r²SCAN run on X1-La2SiO5 finished: vibrational entropy at 50 K = 12.0 J/(mol K), vibrational entropy at 100 K = 44.8 J/(mol K), vibrational entropy at 200 K = 112.0 J/(mol K), vibrational entropy at 298 K = 166.4 J/(mol K), vibrational entropy at 600 K = 283.2 J/(mol K), vibrational entropy at 1000 K = 379.2 J/(mol K)
r²SCAN run on TiW [Fd-3m] finished: vibrational entropy at 50 K = 5.4 J/(mol K), vibrational entropy at 100 K = 20.8 J/(mol K), vibrational entropy at 200 K = 47.4 J/(mol K), vibrational entropy at 298 K = 65.6 J/(mol K), vibrational entropy at 600 K = 99.4 J/(mol K), vibrational entropy at 1000 K = 124.6 J/(mol K)
r2SCAN+U run on α-Ni2P2O7 [P2_1/c] finished: vibrational entropy at 50 K = 8 J/(mol K), vibrational entropy at 100 K = 36 J/(mol K), vibrational entropy at 200 K = 107 J/(mol K), vibrational entropy at 298 K = 169 J/(mol K), vibrational entropy at 600 K = 317 J/(mol K), vibrational entropy at 1000 K = 443 J/(mol K)
r2SCAN+rVV10 run on P3N3Cl3F3 [Cmc2_1] finished: vibrational entropy at 50 K = 52 J/(mol K), vibrational entropy at 100 K = 108 J/(mol K), vibrational entropy at 200 K = 200 J/(mol K), vibrational entropy at 298 K = 274 J/(mol K), vibrational entropy at 600 K = 439 J/(mol K), vibrational entropy at 1000 K = 578 J/(mol K)